According to DFT-r2SCAN, B2 Li2 S5 (Fmm2) has a magnetic moment of 0.00 μB per atom.
At the r2SCAN+rVV10 level, Al2 As2 Mg1 Te2 (P3̄m1) shows a magnetic moment of 0.00 μB per atom.
At the DFT-PBE level, Cr1 Mn1 S4 (Cmmm) (remark: not the ground state) shows a magnetic moment of 0.83 μB per atom.
At the DFT-r2SCAN level, Cs4 F24 Sb1 Ta3 (R3̄) shows a magnetic moment of 0.00 μB per atom.
According to r2SCAN+rVV10, Mo1 Nb4 Sb2 Te2 (C2/m) has a magnetic moment of 0.00 μB per atom.
At the DFT-r2SCAN level, Co3 Li5 N3 (P6̄2m) shows a magnetic moment of 0.00 μB per atom.
According to DFT-HSE06, Be2 Cs1 F8 Na1 Tl2 (P3̄m1) has a magnetic moment of 0.00 μB per atom.
According to DFT-r2SCAN, Re1 Ru3 Y2 (P6₃/mmc) has a magnetic moment of 0.00 μB per atom.
At the r2SCAN+rVV10 level, Ba4NTe2F (P4mm) shows a magnetic moment of 0.00 μB per atom.
At the DFT-r2SCAN level, Lu2 Pd2 Th1 (R3̄) shows a magnetic moment of 0.00 μB per atom.
According to r2SCAN+rVV10, LaReN3 (Pm-3m) has a magnetic moment of 0.00 μB per atom.
According to r2SCAN+rVV10, ZrSnS3 (Pnma) has a magnetic moment of 0.00 μB per atom.
At the DFT-PBE level, Li3 Na1 Si4 (Cc) shows a magnetic moment of 0.00 μB per atom.
According to DFT-r2SCAN, Cu4 Hf3 Si4 (Immm) has a magnetic moment of 0.00 μB per atom.
According to DFT-r2SCAN, Mg1 Pd1 Pt1 (Cmmm) has a magnetic moment of 0.00 μB per atom.
According to DFT-r2SCAN, Sr2IrAl (P-6m2) has a magnetic moment of 0.00 μB per atom.
According to HSEsol, Cs2CuSb (Cmme) has a magnetic moment of 0.00 μB per atom.
At the r2SCAN+rVV10 level, RbPbI3 (Pnma) shows a magnetic moment of 0.00 μB per atom.
At the DFT-r2SCAN level, B2 Eu1 Os3 (P6/mmm) shows a magnetic moment of 0.97 μB per atom.
According to r2SCAN+rVV10, F6 Mg1 Sn1 Sr1 (Cmc2₁) has a magnetic moment of 0.00 μB per atom.